Computed values

Formula & Space group & Case & Functional & Remark & Result \\
\hline
PdNi₂Mn & P4/mmm, No. 123 & - & r2SCAN & - & ε_2 at 3 eV excluding the intraband (Drude) term 17; ε_2 at 5 eV excluding the intraband (Drude) term 5.2 \\
ordered Ga₁.₅Al₀.₅O₃ & R3̄, No. 148 & - & r2SCAN & - & V_zz at the Al nucleus 0.58 ×10²¹ V/m²; asymmetry parameter of the electric field gradient at Al 0.00; magnitude of e²qQ/h at the Al site 2.04 MHz; highest Al NQR frequency 0.613 MHz \\
AgBiCr2O8 & I-4 & Ag on Bi's site & r²SCAN with HSE06 band edges & further charges may be stable; By its imaginary polar vibration the perfect crystal would distort at 0 K, and these numbers are for the undistorted form & unpaired-electron count n_unp at a net charge of 0 0.00; unpaired-electron count n_unp at a net charge of -1 1; unpaired-electron count n_unp at a net charge of -2 0.00 \\
Rb2PtAs2 & Cmcm & holes & HSE06+SOC & - & max. power factor/τ (T = 300 K) 26 ×10¹⁰ W/(m K² s); max. power factor/τ (T = 600 K) 34 ×10¹⁰ W/(m K² s); max. power factor/τ (T = 900 K) 38 ×10¹⁰ W/(m K² s) \\
In2GaAl2As5 & I-4m2 & - & OFR2 & - & hole effective mass (harmonic mean over directions) 0.138 mₑ \\
Y₃SbTe₂ & Immm, No. 71 & - & r²SCAN+rVV10 & - & volumetric mass density 6.11 g/cm^3; formation energy with respect to competing phases 5 meV atom⁻¹; atomisation energy per atom 5.01 eV/atom; density of states at the Fermi level 0.47 per eV per atom \\
Ga₂Ti₅As & Amm2, No. 38 & - & r2SCAN & - & 3d-projected local density of states at the Fermi level per eV per titanium atom 0.84; 4s-projected local density of states at the Fermi level per eV per gallium atom 0.003; 4p-projected local density of states at the Fermi level per eV per gallium atom 0.11; 4s-projected local density of states at the Fermi level per eV per arsenic atom 0.002; 4p-projected local density of states at the Fermi level per eV per arsenic atom 0.056 \\
WEr₂O₆ & P2/c, No. 13 & - & r²SCAN shifted to the HSE06 gap & - & refractive index n_b at 589 nm 2.12; 589 nm refractive index along an indicatrix axis inclined at 45° to a 2.13; refractive index n for 589 nm light polarised at 30° to the c axis 2.23 \\
Zn₂NiO₄ & Imma, No. 74 & (010) in-plane biaxial strain of -0.75% & SevenNet-0 (machine-learned potential) & - & E(ε) − E(0) 0.811 meV atom⁻¹; ⟨σ_∥⟩ (tension positive) -1.639 GPa \\
potassium hexabromoselenate (K₂SeBr₆) & P4/mnc, No. 128 & Br-site vacancy, 8h site at (0.21, 0.3, 0), in equilibrium with the host's decomposition products & r²SCAN+rVV10 with HSE06 band edges & - & ΔH_f (E_F = E_VBM + E_g/2) 0.81 eV \\
pyrite-type SiN₂ & - & substitutional Ag on the Si site, substituted fraction x = 1/16 & HSE06 & - & theoretical largest E_g near the Fermi energy 3.795 eV; theoretical ε(lowest unoccupied) − ε(highest occupied) 0.631 eV; net spin magnetic moment per cell 1 μB; maximum site-projected spin moment 0.278 μB \\
RbAgH2Br4 & I222 & - & r²SCAN+rVV10 & - & shortest H–Br distance 1.71 angstrom; shortest Ag–Br distance 2.72 angstrom; shortest Rb–Br distance 3.44 angstrom \\